FePd6Pt2 (space group C2/m, monoclinic); PET-OMat-S (machine-learned potential); cell volume V (Z = 2) 270.3 Å³; volume per atom 15.01 Å³
baddeleyite-type O2Ti; PBE; cell volume V 119.6 Å³; number of atoms in the cell 12; volume per atom 9.966 Å³